Task: estimate the DFT-r2SCAN result for CaSO₄ (calcium sulfate) in I4₁/amd.
Answer: enthalpy of formation -2.4 eV per atom
As measured, CaSO4 (anhydrite, Cmcm) has a formation enthalpy of -342.4 kcal/mol (298 K).

Task: estimate the DFT-r2SCAN result for CuNi2InSb in P3m1.
Answer: enthalpy of formation -0.1 eV per atom

Task: estimate the DFT-r2SCAN result for Al₄Au₄Ba in P4₂/nmc.
Answer: enthalpy of formation -0.6 eV per atom

Task: estimate the DFT-r2SCAN result for GePtSiTi in Pm (remark: doubtful: it includes the strain energy of another functional's geometry).
Answer: enthalpy of formation -0.5 eV per atom

Q: What does r²SCAN+rVV10 give for Ba₃InO in Pm3̄m?
A: The enthalpy of formation is -1.4 eV per atom.

Task: estimate the DFT-r2SCAN result for BaCu₂Si₂ in Cmcm.
Answer: enthalpy of formation -0.3 eV per atom

Q: What does r²SCAN+rVV10 give for CuS2O6F2 in P-1?
A: The enthalpy of formation is -1.5 eV per atom.

Q: What does DFT-r2SCAN give for Co₄KSb₁₂ in Im3̄?
A: The enthalpy of formation is -0.2 eV per atom.

Task: estimate the DFT-r2SCAN result for CoNd₅Te₂ in I4/mcm.
Answer: enthalpy of formation -0.8 eV per atom

Q: What does r²SCAN+U give for As₂CoMgO₇ in P2₁/c?
A: The enthalpy of formation is -1.8 eV per atom.

Q: What does r²SCAN+rVV10 give for NiTe₂Y₆ in P6̄2m?
A: The enthalpy of formation is -0.8 eV per atom.

Task: estimate the PET-OMat-S (machine-learned potential) result for MnPd₅ in P6̄2m (remark: not the ground state).
Answer: enthalpy of formation -0.2 eV per atom

Q: What does DFT-r2SCAN give for Be₈Mo₃Re in P3m1?
A: The enthalpy of formation is -0.4 eV per atom.

Task: estimate the DFT-r2SCAN result for GeMgPdRh in F4̄3m.
Answer: enthalpy of formation -0.5 eV per atom

Task: estimate the PET-OMAD-S (machine-learned potential) result for MgPb₂Se₅Sn₂ in R3m.
Answer: enthalpy of formation -0.6 eV per atom

Task: estimate the DFT-r2SCAN result for BiCaO₆SmSr in P1̄.
Answer: enthalpy of formation -2.6 eV per atom